Calculated properties

BaIn (Cmcm, #63); r2SCAN meta-GGA; plasma frequency: 2.00 eV; Fermi velocity vF (rms): 4.54 ×10⁵ m/s; ρλ: 61.8 ×10⁻¹⁶ Ω m²; lowest free-carrier plasma energy: 1.88 eV; plasma frequency along the direction where it is highest: 2.15 eV; product of bulk resistivity and mean free path (ρ0λ) along the optimal axis: 58.2 ×10⁻¹⁶ Ω m²
CuRhTeO6 (C2/c, #15); r2SCAN+U; plasma frequency: 1.23 eV; Fermi velocity vF (rms): 1.34 ×10⁵ m/s; ρλ: 47.5 ×10⁻¹⁶ Ω m²; lowest free-carrier plasma energy: 0.87 eV; plasma frequency along the direction where it is highest: 1.47 eV; product of bulk resistivity and mean free path (ρ0λ) along the optimal axis: 37.6 ×10⁻¹⁶ Ω m²
Sc2MgCu2Au2Al (P-4m2, #115); r2SCAN meta-GGA; plasma frequency: 4.94 eV; Fermi velocity vF (rms): 5.64 ×10⁵ m/s; ρλ: 12.1 ×10⁻¹⁶ Ω m²; lowest free-carrier plasma energy: 4.94 eV; plasma frequency along the direction where it is highest: 4.95 eV; product of bulk resistivity and mean free path (ρ0λ) along the optimal axis: 12.1 ×10⁻¹⁶ Ω m²
LaS (P63/mmc, #194); r2SCAN+rVV10; plasma frequency: 1.40 eV; Fermi velocity vF (rms): 3.35 ×10⁵ m/s; ρλ: 92.4 ×10⁻¹⁶ Ω m²; lowest free-carrier plasma energy: 1.36 eV; plasma frequency along the direction where it is highest: 1.48 eV; product of bulk resistivity and mean free path (ρ0λ) along the optimal axis: 78.0 ×10⁻¹⁶ Ω m²
Dy5Ge3B (P63/mcm, #193); r2SCAN meta-GGA; plasma frequency: 2.21 eV; Fermi velocity vF (rms): 2.40 ×10⁵ m/s; ρλ: 26.0 ×10⁻¹⁶ Ω m²; lowest free-carrier plasma energy: 1.65 eV; plasma frequency along the direction where it is highest: 3.03 eV; product of bulk resistivity and mean free path (ρ0λ) along the optimal axis: 13.8 ×10⁻¹⁶ Ω m²
Ba2MgRh2 (Immm, #71); r2SCAN meta-GGA; plasma frequency: 3.60 eV; Fermi velocity vF (rms): 6.19 ×10⁵ m/s; ρλ: 23.9 ×10⁻¹⁶ Ω m²; lowest free-carrier plasma energy: 3.31 eV; plasma frequency along the direction where it is highest: 3.82 eV; product of bulk resistivity and mean free path (ρ0λ) along the optimal axis: 21.2 ×10⁻¹⁶ Ω m²
TiW (P21/m, #11); r2SCAN meta-GGA; plasma frequency: 5.11 eV; Fermi velocity vF (rms): 4.14 ×10⁵ m/s; ρλ: 8.35 ×10⁻¹⁶ Ω m²; lowest free-carrier plasma energy: 4.78 eV; plasma frequency along the direction where it is highest: 5.61 eV; product of bulk resistivity and mean free path (ρ0λ) along the optimal axis: 6.81 ×10⁻¹⁶ Ω m²
Cu3Au-type Zr3In; r2SCAN meta-GGA; plasma frequency: 3.81 eV; Fermi velocity vF (rms): 4.28 ×10⁵ m/s; ρλ: 14.8 ×10⁻¹⁶ Ω m²
Mg3Pd2CuIn3 (P-62m, #189); r2SCAN meta-GGA; plasma frequency: 5.68 eV; Fermi velocity vF (rms): 8.54 ×10⁵ m/s; ρλ: 14.3 ×10⁻¹⁶ Ω m²; lowest free-carrier plasma energy: 5.66 eV; plasma frequency along the direction where it is highest: 5.72 eV; product of bulk resistivity and mean free path (ρ0λ) along the optimal axis: 12.8 ×10⁻¹⁶ Ω m²
MgPtNbO6 (P42nm, #102); r2SCAN meta-GGA; plasma frequency: 0.93 eV; Fermi velocity vF (rms): 1.18 ×10⁵ m/s; ρλ: 72.3 ×10⁻¹⁶ Ω m²; lowest free-carrier plasma energy: 0.92 eV; plasma frequency along the direction where it is highest: 0.93 eV; product of bulk resistivity and mean free path (ρ0λ) along the optimal axis: 69.6 ×10⁻¹⁶ Ω m²
Sn3TeSe8 (R-3m, #166); r2SCAN+rVV10; plasma frequency: 0.37 eV; Fermi velocity vF (rms): 1.96 ×10⁵ m/s; ρλ: 771 ×10⁻¹⁶ Ω m²; lowest free-carrier plasma energy: 0.31 eV; plasma frequency along the direction where it is highest: 0.40 eV; product of bulk resistivity and mean free path (ρ0λ) along the optimal axis: 668 ×10⁻¹⁶ Ω m²
NiAgZn2 (R-3m, #166); r2SCAN meta-GGA; plasma frequency: 6.83 eV; Fermi velocity vF (rms): 7.81 ×10⁵ m/s; ρλ: 8.84 ×10⁻¹⁶ Ω m²; lowest free-carrier plasma energy: 6.39 eV; plasma frequency along the direction where it is highest: 7.62 eV; product of bulk resistivity and mean free path (ρ0λ) along the optimal axis: 8.68 ×10⁻¹⁶ Ω m²